Computed values

## TiTe (P-6m2)
SCAN results
density of states within about 0.2 eV of the Fermi energy: 0.282 states/eV per atom
average vF: 2.100 10⁵ m/s

## tetragonal GaInAu2Te4 (I-4, tetragonal)
r2SCAN+rVV10 results
Ga–Te nearest-neighbor distance: 2.65 angstrom
Au–Te nearest-neighbor distance: 2.71 angstrom
In–Te nearest-neighbor distance: 2.81 angstrom

## tetragonal CoPt4CrP (P4/mmm, tetragonal)
PET-OMat-S (machine-learned potential) results
ΔEf: -0.26 eV/atom

## tetragonal SnAu4BaSb2 (P4/mmm, tetragonal)
r2SCAN+rVV10 results
electric field gradient Vzz at Ba: -4.10 ×10²¹ V/m²
EFG asymmetry (Ba): 0.00
magnitude of the Ba quadrupole coupling constant: 23.4 MHz
highest pure quadrupole resonance frequency of barium: 11.7 MHz
electric field gradient Vzz at Sb: 19.5 ×10²¹ V/m²
EFG asymmetry (Sb): 0.00

## K2Sc2ZrS6 (C2/m)
r2SCAN+rVV10 results
n-type DOS effective mass: 2.1 m0
effective density of states in the conduction band at 300 K: 7.8e+19 cm^-3
energy separation between the two lowest conduction bands: 0.29 eV
hole eff. mass: 0.69 m0
hole DOS effective mass: 1.8 m0
300 K effective density of valence-band states NV: 6.2e+19 cm^-3

## orthorhombic LaCaSi (Pnma, orthorhombic)
r²SCAN results
electric field gradient Vzz at Ca: -1.71 ×10²¹ V/m²
EFG asymmetry (Ca): 0.30
magnitude of the Ca quadrupole coupling constant: 1.69 MHz
highest pure quadrupole resonance frequency of calcium: 0.358 MHz
electric field gradient Vzz at La: 8.71 ×10²¹ V/m²
EFG asymmetry (La): 0.43

## monoclinic SnHf2GeO8 (Pm, monoclinic), substitutional Ga on the Sn site (Ga_Sn), 1 of 4 replaced
r²SCAN results
substitution energy: 1.64 eV

## monoclinic Ir3Ru2NiSc6 (C2/m, monoclinic), ε_[010] = +1%, uniaxial
PBEsol results
density of states within about 0.4 eV of the Fermi energy: 0.351 states/eV per atom
E(ε) − E(0): 1.099 meV per atom
uniaxial stress (tension positive): 2.067 GPa

## Ir8PdZnB6 (Pmmm)
r²SCAN results
per-atom electron population of the occupied B(2p) states: 2.5
occupied B 2p band center relative to the Fermi level: -5.41 eV

## W2N3 (Cm)
the RPA on formation and cohesion (on r2SCAN's orbitals) results
RPA energy of formation ΔEf: -0.39 eV/atom
RPA atomization energy per atom: 6.63 eV/atom

## orthorhombic GaPtScSi (Amm2, orthorhombic)
r²SCAN results
average Bader volume of Sc: 11.0 Å^3
average Bader volume of Pt: 23.3 Å^3
average Bader volume of Ga: 15.2 Å^3
average Bader volume of Si: 15.2 Å^3

## orthorhombic AlAu2Ba(001) surface (Pnma, orthorhombic), outermost layer Au, subsurface Al
r²SCAN results
direction-averaged surface stress (tensile positive): 0.7 N/m

## monoclinic Sc3Y3C2 (C2, monoclinic)
TM results
remark: doubtful: it includes the strain energy of another functional's geometry
ΔEf: -0.25 eV/atom

## Ag3TlTiS4 (P-43m)
r²SCAN results
lattice constant a: 6.159 angstrom
calculated density: 5.005 g/cm³
average distance from each atom to its closest neighbor: 2.469 angstrom
average distance from Ag to its 4 nearest neighbors: 2.567 angstrom

## rhombohedral Ga3Ni4Mg (R-3m, rhombohedral), substitutional Al on the Ga site (Al_Ga) (8-fold site), 1 of 12 replaced
SevenNet-l3i5 (machine-learned potential) results
substitution energy: -0.57 eV

## C15 Ni2Zr
WC results
calculated energy gap: 0.00 eV